Q: What does MACE-MPA-0 (machine-learned potential) give for Ti₃VPt₂Si₃ (P3m1)?
A: The volume of the unit cell is 154.8 Å³ and the number of atoms in the cell is 9.

Task: estimate the MACE-MPA-0+D3(BJ) (machine-learned potential) result for CuGaI₄ (P2/m).
Answer: volume of the unit cell 181.8 Å³, number of atoms in the cell 6 and volume per atom 30.30 Å³

Q: What does DFT-PBEsol give for HfZrTiN₃ (P3m1)?
A: The volume of the unit cell (Z = 1) is 65.07 Å³ and the volume per atom is 10.85 Å³.

Q: What does r2SCANh give for Zn₁₂W₁₁SeO₄₈ (C2)?
A: The volume of the unit cell is 1557 Å³, the number of atoms in the cell is 144 and the volume per atom is 10.81 Å³.